When Mg3RhSn (Cmcm) is calculated with DFT (PBEsol), the conventional cell volume (Z = 4) is 385.8 Å³ and the volume per atom is 19.29 Å³.
We ran r²SCAN+rVV10 on monoclinic CsGeBr2F (Cm) and found that its conventional cell volume is 312.9 Å³ and its number of atoms in the cell is 10.
When rhombohedral HgIn4Sb4Se (R3m) is calculated with DFT (PBEsol), the conventional cell volume (hexagonal axes) is 1007 Å³ and the number of atoms in the cell is 30.
We ran MACE-MPA-0 (machine-learned potential) on tetragonal scheelite BiVO4 and found that its conventional cell volume is 315.3 Å³ and its number of atoms in the cell is 24.
We ran r2SCAN meta-GGA on HfRhPt (P63/mmc) and found that its conventional cell volume (6 atoms) is 97.62 Å³.
When tetragonal Rb2CoH5 (P4/mmm) is calculated with r2SCAN meta-GGA, the conventional cell volume is 129.0 Å³ and the number of formula units Z is 1.
We ran DFT (PBE) on monoclinic NaGaP2S7 (C2) and found that its conventional cell volume (Z = 2) is 559.7 Å³.
We ran r2SCAN meta-GGA on monoclinic IrRhPt4Al8 (P2/m) and found that its conventional cell volume (Z = 1) is 211.6 Å³.
We ran r2SCAN meta-GGA on orthorhombic MgCd2Se2Te (Cmc21) and found that its conventional cell volume (Z = 4) is 719.0 Å³ and its volume per atom is 29.96 Å³.
When trigonal CsKRb2Zr2F12 (P3m1) is calculated with DFT (PBEsol), the conventional cell volume is 314.3 Å³ and the number of formula units Z is 1.
We ran DFT (PBE) on ilmenite-type CdTiO3 and found that its conventional cell volume (hexagonal axes, 30 atoms) is 367.7 Å³.
We ran r2SCAN meta-GGA on rhombohedral ZnRhF6 (R-3) and found that its conventional cell volume (hexagonal axes, 24 atoms) is 293.3 Å³ and its volume per atom is 12.22 Å³.
We ran r2SCAN meta-GGA on double perovskite Ca2InOsO6 and found that its conventional cell volume (Z = 2) is 244.8 Å³.
We ran r²SCAN-L on B1 CdO and found that its conventional cell volume (8 atoms) is 106.5 Å³ and its volume per atom is 13.32 Å³.
When orthorhombic Ru2PdGa3 (Cmmm) is calculated with r2SCAN meta-GGA, the conventional cell volume is 164.5 Å³ and the number of atoms in the cell is 12.
We ran DFT (PBEsol) on tetragonal LaNiCoSn2 (P4/nmm) and found that its conventional cell volume (Z = 2) is 196.7 Å³.
When tetragonal Ir4Pd2InGa5 (I4/mmm) is calculated with DFT (PBEsol), the conventional cell volume is 347.6 Å³ and the number of formula units Z is 2.
When cubic Ce3GaN (Pm-3m) is calculated with DFT (PBEsol), the conventional cell volume is 108.1 Å³, the number of atoms in the cell is 5 and the volume per atom is 21.63 Å³.
We ran PBE+U on monoclinic K2Na6Ni5O10 (Cm) and found that its conventional cell volume is 658.7 Å³ and its number of formula units Z is 2.
When orthorhombic Ta2AsP (Imm2) is calculated with PET-OMat-S (machine-learned potential), the conventional cell volume is 134.0 Å³ and the number of formula units Z is 2.
When BaSr2MgCl8 (P2/m) is calculated with r²SCAN+rVV10, the conventional cell volume (Z = 1) is 358.7 Å³.
We ran DFT (PBE) on trigonal ZrTi2C3 (P-3m1) and found that its conventional cell volume (Z = 1) is 66.88 Å³ and its volume per atom is 11.15 Å³.
We ran r2SCAN meta-GGA on monoclinic Ba2P2S6 (P21/c) and found that its conventional cell volume (20 atoms) is 528.6 Å³.
We ran r2SCAN meta-GGA on CsPdTlAs2 (Imma) and found that its conventional cell volume (20 atoms) is 693.8 Å³.
When monoclinic Li(NH3)Cl (P21) is calculated with r²SCAN+rVV10, the conventional cell volume (Z = 2) is 137.3 Å³ and the volume per atom is 11.44 Å³.
When Mg2ZnO3 (Immm) is calculated with r2SCAN meta-GGA, the conventional cell volume is 113.3 Å³ and the number of formula units Z is 2.
We ran r²SCAN+rVV10 on SrSi2B2O8 (Pnma) and found that its conventional cell volume is 568.4 Å³, its number of atoms in the cell is 52 and its volume per atom is 10.93 Å³.
When LaRu2SiAs (I4mm) is calculated with PET-OMAD-S (machine-learned potential), the conventional cell volume (10 atoms) is 177.8 Å³.
We ran HSE06 hybrid DFT on cubic Cs2LiInCl6 (Fm-3m) and found that its conventional cell volume (40 atoms) is 1123 Å³ and its volume per atom is 28.07 Å³.
When orthorhombic TiTa3 (Cmmm) is calculated with r2SCAN meta-GGA, the conventional cell volume is 143.2 Å³ and the number of atoms in the cell is 8.
When RuCu8 (I4/mmm) is calculated with GFN1-xTB (tight binding), the conventional cell volume (18 atoms) is 251.7 Å³.
We ran Stillinger-Weber (force field) on wurtzite CdTe (P63mc) and found that its conventional cell volume (4 atoms) is 137.7 Å³ and its volume per atom is 34.43 Å³.